Simulation summary

Q: What does r2SCAN give for hexagonal MgRh6Si4 [P-6m2, #187]?
A: The plasma frequency ωp is 3.43 eV, the vF,rms is 4.38 ×10⁵ m/s, the interconnect figure of merit ρλ is 19.5 ×10⁻¹⁶ Ω m², the plasma frequency along the direction where it is lowest is 3.26 eV, the ωp,max is 3.75 eV and the figure of merit ρλ along the optimal transport axis is 16.4 ×10⁻¹⁶ Ω m².

Q: What does r2SCAN give for SrAuSi2 [P21/m]?
A: The plasma frequency ωp is 3.51 eV, the vF,rms is 6.43 ×10⁵ m/s, the interconnect figure of merit ρλ is 28.0 ×10⁻¹⁶ Ω m², the plasma frequency along the direction where it is lowest is 1.55 eV, the ωp,max is 5.13 eV and the figure of merit ρλ along the optimal transport axis is 13.0 ×10⁻¹⁶ Ω m².

Task: estimate the r2SCAN result for tetragonal UPt2Si2 [P4/nmm, #129].
Answer: plasma frequency ωp 3.04 eV, vF,rms 3.64 ×10⁵ m/s, interconnect figure of merit ρλ 21.0 ×10⁻¹⁶ Ω m², plasma frequency along the direction where it is lowest 2.18 eV, ωp,max 3.39 eV and figure of merit ρλ along the optimal transport axis 17.9 ×10⁻¹⁶ Ω m²

Q: What does r2SCAN give for tetragonal FeNiAs [P4/nmm, #129]?
A: The plasma frequency ωp is 5.61 eV, the vF,rms is 4.78 ×10⁵ m/s, the interconnect figure of merit ρλ is 8.31 ×10⁻¹⁶ Ω m², the plasma frequency along the direction where it is lowest is 4.46 eV, the ωp,max is 6.10 eV and the figure of merit ρλ along the optimal transport axis is 7.20 ×10⁻¹⁶ Ω m².

Task: estimate the r2SCAN result for tetragonal La2Ir3PtAs4 [P-4m2, #115].
Answer: plasma frequency ωp 3.10 eV, vF,rms 4.04 ×10⁵ m/s, interconnect figure of merit ρλ 22.3 ×10⁻¹⁶ Ω m², plasma frequency along the direction where it is lowest 2.77 eV, ωp,max 3.25 eV and figure of merit ρλ along the optimal transport axis 19.8 ×10⁻¹⁶ Ω m²